Simulation summary

AcFeN3 (C2/m) by r2SCAN -> magnetic moment 0.00 Bohr magnetons per atom
Fe4Pd3Ni (C2/m) by HSE06 -> magnetic moment 1.83 Bohr magnetons per atom
Hf4CoAg (P4/mmm) by r2SCAN (remark: the magnetic order is undecided) -> magnetic moment 0.00 Bohr magnetons per atom
VAg6In (P4/mmm) by HSE06 (remark: not the ground state) -> magnetic moment 0.44 Bohr magnetons per atom
Cs2CuNbTe4 (Fddd) by r2SCAN -> magnetic moment 0.00 Bohr magnetons per atom
Mg2Fe5Cu2CdAl6 (P4/mmm) by r2SCAN+rVV10 -> magnetic moment 0.00 Bohr magnetons per atom
Ba3LaV4O12 (Im-3m) by r2SCAN -> magnetic moment 0.00 Bohr magnetons per atom
Y2MnO2Se2 (C2/m) by r2SCAN -> magnetic moment 0.00 Bohr magnetons per atom
MgSn24S53 (Cm) by r2SCAN+rVV10 -> magnetic moment 0.00 Bohr magnetons per atom
In2Sb2S (R-3m) by rev-vdW-DF2 -> magnetic moment 0.00 Bohr magnetons per atom
Ti14Nb5O4N17 (P3m1) by r2SCAN (remark: the magnetic order is undecided) -> magnetic moment 0.03 Bohr magnetons per atom
WP3O9 (Cc) by r2SCAN+U -> magnetic moment 0.23 Bohr magnetons per atom
Na3AuGe4 (Pmmn) by r2SCAN -> magnetic moment 0.00 Bohr magnetons per atom
BeZnSi2As4 (I-4) by r2SCANh -> magnetic moment 0.00 Bohr magnetons per atom
Ti2Cr (I4/mmm) by r2SCAN -> magnetic moment 0.00 Bohr magnetons per atom
EuAg2Zn2 (I4/mmm), keeping the CaAg2Zn2 lattice by r2SCAN -> magnetic moment 1.45 Bohr magnetons per atom
Mg3TaN3F (Pm-3m) by r2SCAN -> magnetic moment 0.00 Bohr magnetons per atom
KBC2NH9 (P21/c) by HSE06+D3 -> magnetic moment 0.00 Bohr magnetons per atom
RhCo6 (C2/m), +0.5% biaxial strain parallel to (001) by r2SCAN -> magnetic moment 1.74 Bohr magnetons per atom
Ni9Al2Si (P4/mmm) by r2SCAN -> magnetic moment 0.18 Bohr magnetons per atom
K2Ta3WO12 (R-3m) by r2SCAN -> magnetic moment 0.06 Bohr magnetons per atom
NaMgVCl6 (P-31c) by r2SCAN+U -> magnetic moment 0.22 Bohr magnetons per atom
LiAsF6 (R-3) by r2SCAN+rVV10 -> magnetic moment 0.00 Bohr magnetons per atom
Cs2LaCeSe4 (P-3m1) by r2SCAN+rVV10 -> magnetic moment 0.00 Bohr magnetons per atom